According to r²SCAN+rVV10, amorphous Sn80In12Si8 oxide (remark: a learned potential made the glass) has a vibrational specific heat (harmonic, T = 100 K) of 0.159 kJ/(kg K), a vibrational specific heat (harmonic, T = 150 K) of 0.238 kJ/(kg K), a vibrational specific heat (harmonic, T = 200 K) of 0.301 kJ/(kg K), a vibrational specific heat (harmonic, T = 250 K) of 0.348 kJ/(kg K), a vibrational specific heat (harmonic, T = 300 K) of 0.384 kJ/(kg K) and a vibrational specific heat (harmonic, T = 400 K) of 0.430 kJ/(kg K).
At the r²SCAN+rVV10 level, amorphous Ge31Si9Te43S17 (remark: a learned potential made the glass) shows a vibrational specific heat (harmonic, T = 500 K) of 0.284 kJ/(kg K) and a vibrational specific heat (harmonic, T = 600 K) of 0.287 kJ/(kg K).
According to r²SCAN+rVV10, amorphous Al48Si24B19Zr9 oxide (remark: a learned potential made the glass) has a vibrational specific heat (harmonic, T = 500 K) of 0.941 kJ/(kg K) and a vibrational specific heat (harmonic, T = 600 K) of 0.998 kJ/(kg K).
At the r²SCAN+rVV10 level, amorphous B61C31N8 at 1.539 g/cm³ (remark: a learned potential made the glass) shows a vibrational specific heat (harmonic, T = 500 K) of 1.55 kJ/(kg K) and a vibrational specific heat (harmonic, T = 600 K) of 1.70 kJ/(kg K).
According to r²SCAN+rVV10, amorphous Si0.54La0.4B0.06O1.77 (remark: a learned potential made the glass) has a vibrational specific heat (harmonic, T = 500 K) of 0.577 kJ/(kg K) and a vibrational specific heat (harmonic, T = 600 K) of 0.606 kJ/(kg K).
At the r²SCAN+rVV10 level, amorphous Al0.69La0.31O1.5 (remark: a learned potential made the glass) shows a vibrational specific heat (harmonic, T = 500 K) of 0.629 kJ/(kg K) and a vibrational specific heat (harmonic, T = 600 K) of 0.656 kJ/(kg K).
According to r²SCAN+rVV10, amorphous Hf0.33La0.26Al0.24Y0.17O1.665 (remark: a learned potential made the glass) has a vibrational specific heat (harmonic, T = 500 K) of 0.415 kJ/(kg K) and a vibrational specific heat (harmonic, T = 600 K) of 0.429 kJ/(kg K).
According to r²SCAN+rVV10, amorphous Ge19Te73Se8 (remark: a learned potential made the glass) has a vibrational specific heat (harmonic, T = 100 K) of 0.176 kJ/(kg K), a vibrational specific heat (harmonic, T = 150 K) of 0.197 kJ/(kg K), a vibrational specific heat (harmonic, T = 200 K) of 0.206 kJ/(kg K), a vibrational specific heat (harmonic, T = 250 K) of 0.211 kJ/(kg K), a vibrational specific heat (harmonic, T = 300 K) of 0.214 kJ/(kg K) and a vibrational specific heat (harmonic, T = 400 K) of 0.216 kJ/(kg K).
According to r²SCAN+rVV10, amorphous Si0.66Al0.12P0.12Y0.1O1.95 (remark: a learned potential made the glass) has a vibrational specific heat (harmonic, T = 100 K) of 0.252 kJ/(kg K), a vibrational specific heat (harmonic, T = 150 K) of 0.392 kJ/(kg K), a vibrational specific heat (harmonic, T = 200 K) of 0.508 kJ/(kg K), a vibrational specific heat (harmonic, T = 250 K) of 0.604 kJ/(kg K), a vibrational specific heat (harmonic, T = 300 K) of 0.684 kJ/(kg K) and a vibrational specific heat (harmonic, T = 400 K) of 0.806 kJ/(kg K).
At the r²SCAN+rVV10 level, amorphous AlHfOxNy (Al:Hf = 56:44, O:N = 50:50) (remark: a learned potential made the glass) shows a vibrational specific heat (harmonic, T = 100 K) of 0.129 kJ/(kg K), a vibrational specific heat (harmonic, T = 150 K) of 0.203 kJ/(kg K), a vibrational specific heat (harmonic, T = 200 K) of 0.267 kJ/(kg K), a vibrational specific heat (harmonic, T = 250 K) of 0.319 kJ/(kg K), a vibrational specific heat (harmonic, T = 300 K) of 0.359 kJ/(kg K) and a vibrational specific heat (harmonic, T = 400 K) of 0.413 kJ/(kg K).
According to r²SCAN+rVV10, amorphous Zn57In43 oxide (remark: a learned potential made the glass) has a vibrational specific heat (harmonic, T = 500 K) of 0.478 kJ/(kg K) and a vibrational specific heat (harmonic, T = 600 K) of 0.490 kJ/(kg K).
According to r²SCAN+rVV10, amorphous Zr0.53Al0.36Ta0.11O1.875 (remark: a learned potential made the glass) has a vibrational specific heat (harmonic, T = 500 K) of 0.578 kJ/(kg K) and a vibrational specific heat (harmonic, T = 600 K) of 0.601 kJ/(kg K).